First-principles data

According to r²SCAN+rVV10 with HSE06 band edges, Al incorporated on the Mg sublattice in MgHg2S3 (Cmc2_1, No. 36) (defect formation energy minimized over growth conditions) has a midgap formation energy of -0.60 eV. According to r2SCAN, LaHfNbN3 (P2_1/m, No. 11) has a L* of 65, an a* value of 2, a b* coordinate in CIELAB colour space of -2 and a CIELAB chroma of 3. According to r2SCAN, NaYbIrH6 (F-43m, No. 216) has a ΔE_hull of 0.0 meV/atom, a cohesive energy (E_coh) of 3.32 eV/atom, a theoretical density of 7.23 g/cm3 and a ΔEf with SOC of -0.624 eV/atom. At the r²SCAN+rVV10 level, Rb2AgAlSb2 (Ibam, No. 72) shows a band center ε_5s − E_VBM of occupied Sb states of -8.87 eV, a number of 5p electrons per antimony atom in filled states of 4.2 and a band center ε_5p − E_VBM of occupied Sb states of -2.08 eV. At the PBEsol level, Mo2SiGe3 (Amm2, No. 38) shows an atomic volume of 14.4 Å³/atom. At the r²SCAN+rVV10 level, AgMnAlTe3 (Cm, No. 8) (remark: not the ground state) shows a net spin moment of 0.83 μ_B/atom. According to r2SCAN, Sm2ReO5 (P4/n, No. 85) has a position of the strongest infrared absorption band of 582 cm^-1, an intensity of the strongest infrared line of 1478 km/mol, a total integrated IR intensity of 7147 km/mol and a highest polar LO phonon frequency of 776 cm^-1. According to PBEsol+DMFT, τ-MnAl (P4/mmm, No. 123) has a maximum PM-phase persistent d-shell moment of 2.520 μB and a largest instantaneous d-shell magnetic moment of 2.936 μB.